Calculated properties

Calculations on NiSc3I3 [No. 11] with r2SCAN+rVV10 yield a 3d-projected electron count per Ni site in the occupied bands of 8.7, an E_F-referenced center of mass of the occupied Ni 3d partial DOS of -2.54 eV, a 3d-projected electron count per Sc site in the occupied bands of 1.9, an E_F-referenced center of mass of the occupied Sc 3d partial DOS of -2.21 eV, a 5p-projected electron count per I site in the occupied bands of 5.4 and an E_F-referenced center of mass of the occupied I 5p partial DOS of -4.64 eV.
Calculations on WAlB4 [No. 71] with r2SCAN meta-GGA yield a bulk modulus B of 266 GPa.
Calculations on ordered Hf0.25Zr0.75N [No. 221] with r2SCAN meta-GGA yield a density of 8.85 g/cm3, an energy relative to the most stable decomposition products of 40 meV/atom, a cohesive energy of 7.25 eV per atom and a Fermi-level density of states of 0.32 per eV per atom.
With HSE06 hybrid DFT, we obtain for Fe9(PO4)8 [No. 2] a calculated energy band gap of 1.55 eV.
Calculations on Ag2GaSe2S [No. 9] with r2SCAN meta-GGA yield an E_form of -0.35 eV per atom.
With TASK, we obtain for InSbTe3 [No. 160] a calculated energy band gap of 0.37 eV.
Calculations on Mg6Ni7Al16 [No. 225] with r2SCAN meta-GGA yield a mean atomic volume of 14.8 Å³/atom.
With r2SCAN+rVV10, we obtain for TiTaHfAl5 [No. 123] an average DOS within approximately ±0.2 eV of the Fermi level of 0.383 states/eV per atom.